Calculations on trigonal BBa2BrO3 in #164 (at a temperature of 300 K) with r²SCAN yield a median v_g of heat-carrying phonons along the κ_max direction of 1.6 km/s and a median relaxation time τ of the heat carriers in the direction of maximum thermal conductivity of 9.7 ps.
Calculations on rhombohedral GaGeS in #166 (at a temperature of 300 K) with r²SCAN+rVV10 yield a median group speed of heat-carrying modes in the direction of poorest heat conduction of 1.7 km/s and a τ_median of heat carriers along the axis of smallest κ of 150 ps.
With r²SCAN+rVV10, we obtain for orthorhombic CsMnSe3Sm in #63 (at a temperature of 300 K) a median group speed of heat-carrying modes in the direction of poorest heat conduction of 1.1 km/s and a τ_median of heat carriers along the axis of smallest κ of 16 ps.
With r²SCAN+rVV10, we obtain for yttrium hypocarbide electride (at a temperature of 600 K) a median v_g of heat-carrying phonons along the κ_max direction of 2.4 km/s and a median relaxation time τ of the heat carriers in the direction of maximum thermal conductivity of 7.0 ps.
Calculations on BaPtO3 in P63mc (at 600 K) with r²SCAN yield a median group speed of heat-carrying modes in the direction of poorest heat conduction of 1.5 km/s and a τ_median of heat carriers along the axis of smallest κ of 4.2 ps.
With r²SCAN+rVV10, we obtain for rhombohedral As2KPa in #166 (at a temperature of 600 K) a median v_g of heat-carrying phonons along the κ_max direction of 1.5 km/s and a median relaxation time τ of the heat carriers in the direction of maximum thermal conductivity of 9.7 ps.
With r²SCAN, we obtain for SrGaAlS4 in P4/nbm (at 600 K) a median v_g of heat-carrying phonons along the κ_max direction of 3.1 km/s and a median relaxation time τ of the heat carriers in the direction of maximum thermal conductivity of 2.1 ps.
With r²SCAN+rVV10, we obtain for CaY2Te4 in P2/m (at 300 K) a median v_g of heat-carrying phonons along the κ_max direction of 1.2 km/s and a median relaxation time τ of the heat carriers in the direction of maximum thermal conductivity of 18 ps.
With r²SCAN, we obtain for rhombohedral B2K2O6Zr in #166 (at a temperature of 300 K) a median v_g of heat-carrying phonons along the κ_max direction of 2.4 km/s and a median relaxation time τ of the heat carriers in the direction of maximum thermal conductivity of 2.9 ps.
Calculations on monoclinic Br2Cu2O6Sr2Te in #14 (at a temperature of 600 K) with r²SCAN yield a median v_g of heat-carrying phonons along the κ_max direction of 1.6 km/s and a median relaxation time τ of the heat carriers in the direction of maximum thermal conductivity of 0.89 ps.
With r²SCAN, we obtain for orthorhombic Cu2O3 (copper sesquioxide) in #43 (at a temperature of 600 K) a median group speed of heat-carrying modes in the direction of poorest heat conduction of 2.0 km/s and a τ_median of heat carriers along the axis of smallest κ of 9.6 ps.
Calculations on monoclinic AgAsO4 in #15 (at a temperature of 300 K) with r²SCAN yield a median v_g of heat-carrying phonons along the κ_max direction of 2.2 km/s and a median relaxation time τ of the heat carriers in the direction of maximum thermal conductivity of 17 ps.
Calculations on Nd2Ta2O7Cl2 in C2/m (at 300 K) with r²SCAN yield a median v_g of heat-carrying phonons along the κ_max direction of 2.5 km/s and a median relaxation time τ of the heat carriers in the direction of maximum thermal conductivity of 7.2 ps.
With r²SCAN+U, we obtain for monoclinic RbVF4·2H2O in #15 (at a temperature of 300 K) a median group velocity of heat-carrying phonons of 1.5 km/s.
With r²SCAN, we obtain for monoclinic Bi3ClO4 in #15 (at a temperature of 300 K) a median v_g of heat-carrying phonons along the κ_max direction of 1.2 km/s and a median relaxation time τ of the heat carriers in the direction of maximum thermal conductivity of 3.5 ps.
Calculations on tetragonal KMgP in #129 (at a temperature of 600 K) with r²SCAN yield a median group speed of heat-carrying modes in the direction of poorest heat conduction of 1.8 km/s and a τ_median of heat carriers along the axis of smallest κ of 4.5 ps.